First-principles data

Formula; Space group; System; Functional; Result
orthorhombic NiCoFe; Pmm2; 1 + 1 superlattice; DFT (PBE); "near-Fermi-level density of states (DOS, window half-width ≈ 0.4 eV) 1.103 states/eV per atom; spin polarisation in the vicinity of the Fermi level -51.65 %; maximum spin magnetic moment on a single atom 2.452 μB"
double perovskite WCoBa₂O₆; -; -; r2SCAN meta-GGA; density 7.66 g/cc